Computed values

crystal, symmetry, method, remark, net magnetic moment [μB per formula unit]
VSiO3, C2/c, HSE03, not the ground state, 3.0
Gd3AlO6, Cmc21, PBE+U, -, 21.0